rock-salt YTe (space group Fm-3m) was studied in G0W0 from r2SCAN, where its G0W0 electron lifetime at 2 eV equals 2.9 fs, its inelastic mean free path (IMFP) of 2 eV electrons from G₀W₀ equals 1.4 nm and its inelastic mean free path (IMFP) of 5 eV electrons from G₀W₀ equals 0.7 nm. FeBa2As2O6 (space group C2/m) was studied in r2SCAN+U shifted to the HSE06 gap, where its static refractive index n(0) equals 1.90, its ε∞ equals 3.60, its n at 589 nm equals 1.95, its zero-frequency electronic birefringence Δn(0) equals 0.062, its birefringence (λ = 589 nm) equals 0.074 and its Abbe number (νd) equals 21. Cu3Ag7 (space group P4/mmm) was studied in PET-OMAD-S (machine-learned potential), where its heat of formation equals 0.0 eV per atom. Within HSE06 hybrid DFT, In_C in 4H-SiC (2b position, fractional coordinates 1/3, 2/3, 0.44) (remark: further charges may be stable) is found to have a PL band width W(300 K) for hole capture by the -1 state of 0.41 eV. Within SCAN, TaBaO3 (space group Pm-3m) is found to have a DOS near EF (about ±0.2 eV) of 0.236 states/eV per atom. BaRh3Ge2 (space group P6/mmm) was studied in r2SCAN+SOC, where its heat of formation equals -0.7 eV per atom. V on La's site in La4Si2O7S3 (space group I41/amd) (site 16h at 0 0.01 0.34) was studied in r2SCAN with HSE06 band edges (remark: further charges may be stable), where its (+/2+) thermodynamic transition level below the conduction band edge equals 3.69 eV, its (0/+) thermodynamic transition level above the valence band edge equals 0.70 eV, its (0/+) thermodynamic transition level below the conduction band edge equals 3.04 eV, its (-/0) thermodynamic transition level above the valence band edge equals 1.53 eV and its (-/0) thermodynamic transition level below the conduction band edge equals 2.21 eV. Within r2SCAN meta-GGA, a (110)-oriented surface of Y4Ge3 (space group I-43d) (terminated by Ge over YGe and, on the other side, terminated by YGe over 2 Y) is found to have a surface energy γ̄ (mean of top and bottom surfaces) of 1.45 J m-2 and a mean tensile surface stress τ (in-plane average) of 0.3 N/m. Sc3NaSe4 (space group P63/mmc) was studied in r2SCAN, with independent particles, where its 365 nm k value of the film equals 1.00 and its film n at 365 nm equals 2.67. Within dielectric-dependent PBE0, the InGaAs2/a-Hf0.5Mg0.5O0.91N0.39 interface (remark: a learned potential made the glass; this method failed its lab check) is found to have a calculated Eg,ins of 4.358 eV. Lu2O3(100) (Ia-3) covered by SiO2(001) (P41212) was studied in r2SCAN+rVV10, where its minimum interfacial distance equals 1.57 Å. Within r2SCAN meta-GGA, Ga2Pd4La3 (space group C2/m) is found to have an electric field gradient Vzz at Ga of 6.31 ×10²¹ V/m², a Ga quadrupolar asymmetry parameter ηQ of 0.16, a magnitude of the Ga quadrupole coupling constant of 26.1 MHz and a highest nuclear quadrupole resonance frequency of gallium of 13.1 MHz. Within r2SCAN+rVV10, Bi2AuAgSr2 (space group P3m1) is found to have an Im ε_inter at ħω = 3 eV of 12 and an Im ε_inter at ħω = 5 eV of 6.3. K2AcPuO6 (space group P21/c) was studied in r2SCAN+U, where its heat of formation equals -2.7 eV per atom. Within r2SCAN+rVV10, BiAuCu (space group P-3m1) is found to have an ε1 at 633 nm of -20 and an imaginary permittivity ε″ at 633 nm of 22. Hf4Fe3Rh (space group Pmmm) was studied in PBEsol+DMFT, where its max. long-lived d moment (PM state) equals 0.346 μB, its largest instantaneous d-shell magnetic moment equals 1.682 μB and its m*/m_band equals 1.420. Within r2SCAN meta-GGA, Ag5Y4Ca (space group P4/mmm) is found to have a colour parameter L* of 71, a color coordinate a* of 10, a b* of 8 and a chroma C* of 13. ZrLiSe2 (space group P-3m1) ([0001] axis strained uniaxially by +1.5%) was studied in GGA-PBEsol, where its frequency of the lowest Γ-point optical mode (negative values denote imaginary frequencies) equals 143.4 cm-1. 2H-LaBr2 (T = 300 K) was studied in r2SCAN+rVV10, where its wavenumber below which modes carry 50% of the heat in a polycrystal with 100 nm grains equals 50 cm-1 and its wavenumber below which modes carry 90% of the heat in a polycrystal with 100 nm grains equals 97 cm-1. Within r2SCAN meta-GGA, Ir3MnZr2Si4 (space group P-4m2) is found to have a Zr 4d contribution to N(EF) in states per eV per Zr atom of 0.60, a Mn 3d contribution to N(EF) in states per eV per Mn atom of 0.34, an Ir 5d contribution to N(EF) in states per eV per Ir atom of 0.27 and a Si 3p contribution to N(EF) in states per eV per Si atom of 0.20. Holes in tetragonal SnSrO3 (space group I4/mcm) was studied in r2SCAN with spin–orbit coupling, where its (S²σ/τ)_max at T = 300 K equals 30 ×10¹⁰ W/(m K² s), its (S²σ/τ)_max at T = 600 K equals 52 ×10¹⁰ W/(m K² s) and its (S²σ/τ)_max at T = 900 K equals 58 ×10¹⁰ W/(m K² s). NiMgF6 (space group R-3) was studied in r2SCAN+U, where its u_rms of Mg along c at 298 K equals 0.085 Å, its Mg RMS displacement ⊥ c at 298 K equals 0.088 Å, its u_rms of Ni along c at 298 K equals 0.069 Å, its Ni RMS displacement ⊥ c at 298 K equals 0.074 Å, its u_rms of F along c at 298 K equals 0.105 Å and its F RMS displacement ⊥ c at 298 K equals 0.102 Å. Within GGA-PBEsol, AuBa2P (space group R3m) is found to have a G_Hill of 13.75 GPa, an E_VRH of 35.64 GPa, a C11 of 46.13 GPa, a C12 of 22.33 GPa and a C13 of 19.71 GPa. N_O in La2O4 (space group C2/m) (Wyckoff site 4i, x = 0.43, y = 0, z = 0.57) was studied in r2SCAN with HSE06 band edges, where its PL band width W(300 K) for hole capture by the -1 state equals 0.69 eV. Within r2SCAN meta-GGA, YIn2Ga (space group P4/mmm) is found to have a volume of 23 A^3/atom. Within HSE06 with spin–orbit coupling, the In0.375Ga0.625As0.125Sb0.875–Al0.4375Ga0.5625As0.125Sb0.875 heterointerface, coherently strained to (001)-oriented In0.375Ga0.625As0.125Sb0.875 is found to have a barrier height for electrons going from In0.375Ga0.625As0.125Sb0.875 to Al0.4375Ga0.5625As0.125Sb0.875 of 0.481 eV, a barrier height for holes going from In0.375Ga0.625As0.125Sb0.875 to Al0.4375Ga0.5625As0.125Sb0.875 of 0.110 eV, a calculated Eg(In0.375Ga0.625As0.125Sb0.875) of 0.254 eV and a calculated Eg(Al0.4375Ga0.5625As0.125Sb0.875) of 0.846 eV. Within r2SCAN meta-GGA, Ga4MgLi (space group P-6m2) is found to have an intraband plasma frequency of 5.27 eV, a root-mean-square Fermi velocity of 8.69 ×10⁵ m/s, a ρλ of 16.3 ×10⁻¹⁶ Ω m², a smallest principal plasma frequency of 5.21 eV, a maximum plasma energy ħω_p of 5.40 eV and a ρλ along the most favorable axis of 15.9 ×10⁻¹⁶ Ω m². ZnGa2SiSb4 (space group I-42m) was studied in r2SCAN+rVV10, where its bulk modulus K equals 58 GPa. Within r2SCAN meta-GGA, WSrO4 (space group Cmc21) is found to have a maximum clamped-ion Pockels coefficient of 1.92 pm/V. BaCu3Pd4O12 (space group Im-3) was studied in r2SCAN+U, where its Cu atomic magnetic moment μ(Cu) equals 0.63 μB, its Pd atomic magnetic moment μ(Pd) equals 0.07 μB and its O atomic magnetic moment μ(O) equals 0.06 μB. Within r2SCAN meta-GGA, CdC7H2O6·3H2O (space group P1) is found to have an effective e33 along the optimum direction of 0.44 C/m2, a maximum longitudinal piezoelectric strain constant of 16.5 pC/N, a largest shear component of the piezoelectric strain tensor of 30.8 pC/N, a hydrostatic d coefficient magnitude of 6.1 pC/N, a highest longitudinal piezoelectric coefficient g of 341 mV m/N and a largest electromechanical coupling k_t² of 6.4 %. Within GGA-PBEsol, Nb2IrCo5 (space group Amm2) (remark: without LO-TO splitting) is found to have a maximum zone-center phonon frequency (no LO-TO splitting) of 289 cm-1.